Simulation summary

YBaNO (No. 29) was studied in DFT-PBEsol, where its E_f equals -2.08 eV atom⁻¹. Within DFT-r2SCAN, sodalite-type Li4Be3As3O12Cl is found to have an E_f of -2.15 eV atom⁻¹. SnZn3Rh4 (No. 139) was studied in PET-MAD-S 1.6 (machine-learned potential), where its E_f equals -0.53 eV atom⁻¹. SnNa2Cl4 (No. 65) was studied in DFT-HSE06 (remark: doubtful: it includes the strain energy of another functional's geometry), where its E_f equals -1.50 eV atom⁻¹. Within DFT-PBEsol, CaZnAgGa (F-43m) is found to have an E_f of -0.20 eV atom⁻¹. Within r²SCAN+U, VNbSr2O6 (No. 12) is found to have an E_f of -3.18 eV atom⁻¹. Within PBE+U, Sr4V2O4(Se2O5)(SeO3)4 (Fdd2) is found to have an E_f of -2.04 eV atom⁻¹. Experiment gives UAl3 (Pm-3m) a formation enthalpy of -108 kJ/mol (L12, 298 K). UAl3 (Pm-3m) was studied in r²SCAN0, where its E_f equals -0.65 eV atom⁻¹. PdCdMgF6 (No. 163) was studied in DFT-r2SCAN, where its E_f equals -2.54 eV atom⁻¹. Tb2O2Se (terbium oxyselenide) (No. 164) was studied in DFT-r2SCAN, where its E_f equals -3.44 eV atom⁻¹. As measured, MoO2 (P21/c) has a formation enthalpy of -140 kcal/mol. MoO2 (Pnma) was studied in r²SCAN+U, where its E_f equals -1.97 eV atom⁻¹. CePuPS (R3m) was studied in DFT-r2SCAN, where its E_f equals -1.95 eV atom⁻¹.